First-principles data

r2SCAN run on tetragonal DyNi₂P₂ in I4/mmm finished: volume of the conventional unit cell = 138.3 Å³, number of formula units Z = 2
MACE-MPA-0 (machine-learned potential) run on In6PAs2Sb3 in Cm finished: volume of the conventional unit cell (Z = 2) = 644.7 Å³
r2SCAN run on SrRhNiBiSb in P4/nmm finished: volume of the conventional unit cell (Z = 2) = 222.3 Å³
r2SCAN run on orthorhombic Sc₂Ru₂Ga in Immm finished: volume of the conventional unit cell = 175.3 Å³, number of formula units Z = 2
PBEsol run on rhombohedral Ga₄Br₇ in R3̄m finished: volume of the conventional unit cell (hexagonal axes) = 1987 Å³, number of atoms in the cell = 66
PBEsol run on cubic barium iron niobate in Fm3̄m finished: volume of the conventional unit cell (40 atoms) = 524.2 Å³
HISS run on ScMn2Ga4 in I4/mmm (remark: doubtful) finished: volume of the conventional unit cell (14 atoms) = 238.0 Å³
GFN1-xTB (tight binding) run on Sn2GeSi in P3m1 finished: volume of the conventional unit cell = 111.8 Å³, number of formula units Z = 1
EAM (force field) run on Au2Ag7 in P-31m finished: volume of the conventional unit cell (Z = 1) = 152.2 Å³, volume per atom = 16.91 Å³
r2SCAN run on orthorhombic Y₃BC₃ in Cmcm finished: volume of the conventional unit cell = 424.5 Å³, number of atoms in the cell = 28, volume per atom = 15.16 Å³
r2SCAN+rVV10 run on Na2ThS3 in P63/mmc finished: volume of the conventional unit cell = 287.0 Å³, number of atoms in the cell = 12, volume per atom = 23.92 Å³
HSE06 run on RbBaBi in Pnma finished: volume of the conventional unit cell (Z = 4) = 579.5 Å³
PBEsol run on trigonal MgGeZnO₃ in P3m1 finished: volume of the conventional unit cell (6 atoms) = 78.51 Å³, volume per atom = 13.09 Å³
r2SCAN+rVV10 run on triclinic Ag₃Cl₅F in P1̄ finished: volume of the conventional unit cell (36 atoms) = 830.9 Å³
PET-MAD-S 1.6 (machine-learned potential) run on tetragonal LaPdAuSn₂ in P4/nmm finished: volume of the conventional unit cell = 233.6 Å³, number of atoms in the cell = 10
LAK run on V₂CP MAX phase finished: volume of the conventional unit cell = 90.04 Å³, number of formula units Z = 2
r2SCAN+rVV10 run on tetragonal Cs₂AuCl in P4/mmm finished: volume of the conventional unit cell = 142.1 Å³, number of atoms in the cell = 4
r2SCAN+U run on trigonal RaCoOsO₆ in P312 finished: volume of the conventional unit cell (9 atoms) = 131.3 Å³
r2SCAN run on orthorhombic Mn₅Co₆Al in Cmmm finished: volume of the conventional unit cell (24 atoms) = 273.8 Å³
SevenNet-l3i5 (machine-learned potential) run on cubic Pb₂CrReO₆ in Fm3̄m finished: volume of the conventional unit cell = 508.3 Å³, number of atoms in the cell = 40
HSE06 run on orthorhombic Cd₂BeO₃ in Cmc2₁ finished: volume of the conventional unit cell (24 atoms) = 289.4 Å³
r2SCAN run on hexagonal Zr₃PdPtNiAl₃ in P6̄ finished: volume of the conventional unit cell = 153.9 Å³, number of atoms in the cell = 9
PBEsol run on tetragonal BaCaH₂N₂ in I4₁md finished: volume of the conventional unit cell = 342.5 Å³, number of formula units Z = 4, volume per atom = 14.27 Å³
r2SCAN run on orthorhombic Zr₅TiNbBi in Amm2 finished: volume of the conventional unit cell = 350.6 Å³, number of atoms in the cell = 16
r2SCAN run on NbTcTe in F-43m finished: volume of the conventional unit cell (Z = 4) = 238.8 Å³
PBE run on tetragonal SiS2 in I-42d finished: volume of the conventional unit cell = 275.0 Å³, number of formula units Z = 4
r2SCAN run on rhombohedral PbBe₂TiO₅ in R3m finished: volume of the conventional unit cell (hexagonal axes) = 569.2 Å³, number of atoms in the cell = 54
LDA run on trigonal CaMgRu₂O₆ in P312 (remark: not the ground state; doubtful) finished: volume of the conventional unit cell (Z = 1) = 115.9 Å³
PBEsol run on Ge3Se4 in C2/m finished: volume of the conventional unit cell = 311.6 Å³, number of formula units Z = 2, volume per atom = 22.25 Å³
SevenNet-0 (machine-learned potential) run on LaMn2GeSi in I4mm finished: volume of the conventional unit cell (Z = 2) = 176.8 Å³
PBEsol+D3(BJ) run on Li2CaMgI6 in R3 finished: volume of the conventional unit cell (hexagonal axes) = 909.9 Å³, number of formula units Z = 3
PET-OMat-S (machine-learned potential) run on cubic Hf₄Ir₄Co₄Zn₃In in P4̄3m finished: volume of the conventional unit cell = 242.8 Å³, number of atoms in the cell = 16, volume per atom = 15.18 Å³